Simulation summary

1. half-Heusler ZrPtSn, temperature: 300, bands: hse06, carriers: holes, doping: 19: strained cells' levels (r²SCAN, without spin-orbit coupling) hole deformation potential 2.0 eV
2. Sc3GaO6 (R-3): strained cells' levels (r²SCAN, without spin-orbit coupling) hole deformation potential 1.9 eV
3. ordered Sn₃As₃.₅P₀.₅ (No. 5), temperature: 900, bands: hse06, carriers: holes, doping: 19: strained cells' levels (r²SCAN, without spin-orbit coupling) hole deformation potential 1.3 eV
4. As₂Te₂Se (No. 166): strained cells' levels (r²SCAN, without spin-orbit coupling) hole deformation potential 2.8 eV
5. CdAlSbSe (No. 24), temperature: 600, bands: hse06, carriers: holes, doping: 19: strained cells' levels (r²SCAN, without spin-orbit coupling) hole deformation potential 2.3 eV